1. La2O2Te [P63/mmc]: DFT-r2SCAN unit cell volume (Z = 2) 227.2 Å³
2. CaAlSi [Imma]: DFT-r2SCAN conventional cell volume 231.6 Å³, number of formula units Z 4, volume per atom 19.30 Å³
3. Pb4C3Ge [P-4m2]: PBE+D3(BJ) unit cell volume (Z = 1) 177.5 Å³
4. PtCu3 [I4/mmm]: PET-OMat-S (machine-learned potential) volume of the conventional unit cell (Z = 4) 205.6 Å³
5. MnGa4 [Im-3m]: CHGNet 0.3.0 (machine-learned potential) unit cell volume 177.8 Å³, number of atoms in the cell 10
6. Cs2Tl2Al3F13 [P4mm]: DFT-r2SCAN unit cell volume 306.4 Å³, number of formula units Z 1, volume per atom 15.32 Å³
7. Heusler ScPd2Sn [Fm-3m]: DFT-r2SCAN conventional cell volume 280.0 Å³, number of atoms in the cell 16
8. Mn7Ga2O6 [C2/m]: DFT-PBEsol conventional cell volume 326.2 Å³, number of atoms in the cell 30
9. Sc2InAlN4 [Cmmm]: DFT-PBEsol cell volume V (16 atoms) 173.7 Å³
10. MgSO [Imm2]: DFT-PBEsol unit cell volume 86.43 Å³, number of atoms in the cell 6, volume per atom 14.41 Å³
11. ordered Sn0.5Si0.5O2 [C2]: DFT-PBEsol cell volume (24 atoms) 434.3 Å³
12. Mg16ThSi7O32 [P-43m]: r²SCAN0 unit cell volume 540.4 Å³, number of atoms in the cell 56
13. Sr4PBiSe [I4mm]: DFT-r2SCAN cell volume V 525.2 Å³, number of formula units Z 2, volume per atom 37.51 Å³
14. ZnCd3S4 [Pm]: DFT-PBEsol cell volume V 186.5 Å³, number of formula units Z 1
15. PdGa [Pm-3m]: DFT-HSE06 unit-cell volume (2 atoms) 29.31 Å³
16. MgY4ScRu2 [R-3m]: DFT-PBE volume of the unit cell (hexagonal axes, Z = 3) 547.0 Å³